DFT results

| Crystal | Space group | System | Functional | Remark | Result |
|---|---|---|---|---|---|
| AgNiPd₂O₆ | C2/m, monoclinic | - | r2SCAN+U | - | calculated VBM-to-CBM gap of the insulating spin channel 1.30 eV |
| ZrNb₅C₆ | C2/m, monoclinic | - | DFT (r2SCAN) | - | shear modulus G 207 GPa; Young's modulus E 504 GPa; Poisson's ratio (μ) 0.22; density 7.55 g cm⁻³; bulk modulus (K) 298 GPa; elastic anisotropy index Aᵁ 0.16 |
| ordered AgAlTe₀.₅S₁.₅ | C2, monoclinic | - | DFT (r2SCAN) | - | electron Fröhlich coupling constant 0.494; electron polaron stabilization energy 19 meV; polaron-renormalized electron effective mass 0.25 m_0; mean LO phonon frequency ω_LO 37 meV |
| NdPdP | P6₃/mmc, hexagonal | - | DFT (r2SCAN) | - | C_abs/V of a small sphere in water (400–700 nm) 15 μm²/μm³; C_abs/V of a small sphere in water (700–1350 nm) 3.2 μm²/μm³ |
| Ce5Mn2B6 | R-3m | - | DFT (r2SCAN) | - | principal EFG component V_zz at the Mn site 2.06 ×10²¹ V/m²; Mn-site field-gradient asymmetry parameter 0.00; absolute value of eQV_zz/h at the manganese nucleus 16.4 MHz; highest zero-field quadrupole resonance frequency of the Mn nuclei 4.92 MHz; principal EFG component V_zz at the B site 0.50 ×10²¹ V/m²; B-site field-gradient asymmetry parameter 0.12 |
| IrBi₂ | P31m, trigonal | - | DFT (r2SCAN) | - | net magnetic moment μ 0.00 μ_B/atom |
| Ca2Zn3Ga | Cm | - | DFT (r2SCAN) | - | C_abs/V of a small sphere in water (400–700 nm) 20 μm²/μm³; C_abs/V of a small sphere in water (700–1350 nm) 4.6 μm²/μm³ |
| ordered Mg₀.₅Zn₀.₅S | P3m1, trigonal | at a pressure of 8 GPa | DFT (PBEsol) | without LO-TO splitting | highest Γ-point phonon frequency 417 1/cm |
| AgScS₂ | I4₁/amd, tetragonal | - | DFT (r2SCAN) | - | volume per atom 19.7 Å³/atom |
| Pr₃Si₆N₁₁ | P4bm, tetragonal | - | DFT (r2SCAN) | - | electron DOS effective mass 1.6 m_0; effective density of states in the conduction band at 300 K 5.2e+19 cm^-3; energy of the next conduction band above the lowest one 0.00 eV; m_h* 1.5 m_0; valence-band density-of-states effective mass 1.6 m_0; N_v at 300 K 5.1e+19 cm^-3 |
| NaPb₂AcSe₄ | I4/mmm, tetragonal | - | r2SCAN+rVV10 | - | average Na vibrational frequency ω_av 136 1/cm; average Pb vibrational frequency ω_av 57 1/cm; average Ac vibrational frequency ω_av 82 1/cm; average Se vibrational frequency ω_av 110 1/cm |
| Fr₂Na₃Br₅ | C2/m, monoclinic | - | r2SCAN+rVV10 | - | volume per atom 35.0 Å³/atom |
| Ba₃Sn₂Bi₃ | C2/m, monoclinic | - | r2SCAN+rVV10 | - | DOS(E_F) (with SOC) 0.53 per eV per atom |
| AgNi₃O₂F₆ | P-3m1, trigonal | - | DFT (r2SCAN) | - | Curie–Weiss θ 34 K |
| Hf₂PtS₄Se₂ | Cm, monoclinic | - | rev-vdW-DF2 | - | density 7.166 g cm⁻³; nearest-neighbor distance averaged over all atoms 2.503 Å; unit-cell parameter a 18.11 Å; lattice parameter b 3.647 Å; unit-cell parameter c 5.883 Å; conventional unit cell angle β 91.05 deg |
| SrMg₂Ag | Cmcm, orthorhombic | - | DFT (r2SCAN) | - | avg. Bader charge (Sr) 1.26 e; avg. Bader charge (Mg) 0.78 e; avg. Bader charge (Ag) -2.82 e |
| C₄N₄Te | P2₁2₁2₁, orthorhombic | - | r2SCAN+rVV10 | - | a-axis electron effective mass 0.97 m_0; electron effective mass along [010] 2.1 m_0; electron effective mass along c 29 m_0 |
| HgGa4Sb4Te | R3m | Ga on Hg's site | hybrid DFT (HSE06) | - | (+/0) thermodynamic transition level above the valence band edge 0.57 eV; (+/0) thermodynamic transition level below the conduction band edge 0.00 eV |
| In2TeSe | P-3m1 | sheet, 2 layers | HSE06+D3 | - | cleavage energy E_cl 0.19 J/m^2 |
| Ca₂NiPtSn₄ | Amm2, orthorhombic | - | DFT (r2SCAN) | - | elastic stiffness constant C11 104 GPa; elastic stiffness constant C12 77.1 GPa; elastic stiffness constant C13 39.3 GPa; elastic stiffness constant C22 133 GPa; elastic stiffness constant C23 39.7 GPa; elastic stiffness constant C33 87.0 GPa |
| RhSnF6 | P-1 | - | DFT (r2SCAN) | - | NN Sn–F separation 1.94 Å; NN Rh–F separation 2.05 Å |
| WSn₃S₃Se₅ | P3m1, trigonal | - | r2SCAN+rVV10 | - | formation energy -0.42 eV atom⁻¹ |
| Ag₂SbAsS₄ | Imma, orthorhombic | - | hybrid DFT (HSE06) | - | calculated lowest direct bandgap 1.30 eV; calculated band-gap energy (incl. SOC) 0.30 eV; calculated smallest direct gap including spin–orbit coupling (SOC) 1.28 eV |
| a-Sb₃₄P₁₄Te₅₂ (at.%) | - | - | r2SCAN+rVV10 | a learned potential made the glass; this method failed its lab check; its conductivities tend to be low | κ_AF at 300 K 0.165 W m-1 K-1; coefficient of thermal diffusivity at 300 K 0.139 mm²/s |
| CdHg₅Se₂Te₄ | Cm, monoclinic | - | DFT (PBEsol) | - | wavenumber of the lowest-lying optical phonon at the Brillouin zone centre (negative if imaginary) 20.02 1/cm |
| LuPt | Pnma, orthorhombic | - | DFT (r2SCAN) | - | plasma frequency ω_p 4.17 eV; root-mean-square Fermi velocity 5.11 ×10⁵ m/s; λ × ρ_0 15.6 ×10⁻¹⁶ Ω m²; lowest Drude plasma frequency 3.46 eV; largest principal plasma frequency 4.80 eV; resistivity scaling figure of merit ρλ for the best axis 12.3 ×10⁻¹⁶ Ω m² |
| SrSnTa₂O₇ | I-4m2, tetragonal | - | hybrid DFT (HSE06) | - | calculated energy gap 1.35 eV |
| AgFe(SeO₄)₂ | C2/m, monoclinic | for T = 300 K | r2SCAN+U | - | 50% quantile of the κ_L-weighted phonon frequency distribution for a 100 nm grain size 82 1/cm; 90% quantile of the κ_L-weighted phonon frequency distribution for a 100 nm grain size 331 1/cm |
| C₆H₁₀N₄O₄ | P-1, triclinic | - | r2SCAN+rVV10 shifted to the HSE06 gap | - | energy at which direct absorption first reaches 1 per micrometre 5.71 eV; calculated E_onset − E_g 0.67 eV; energy at which direct absorption first reaches 10 per micrometre 6.30 eV; direct absorption coefficient at 589 nm 0.00 per μm; limiting efficiency of a 0.5-micrometre-thick solar cell based on the direct absorption spectrum 0.0 % |
| chromium monosulfide | P4₂/mmc, tetragonal | double counting: following, kelvin: 600 | PBEsol+DMFT at 600 K | - | magnetic-ion contribution to the states at the poorer edge of the DMFT gap (0 if there is no gap or a wide band sets it) 54 % |
| Ba₃P₃N₇ (010) surface | P2/c, monoclinic | terminated by 2 Ba over N | DFT (r2SCAN) | - | outward relaxation of surface Ba atoms relative to the slab center -0.16 Å |
| Tl₂PrPmSe₄ | P2/m, monoclinic | - | r2SCAN+rVV10 | - | formation energy -1.58 eV atom⁻¹ |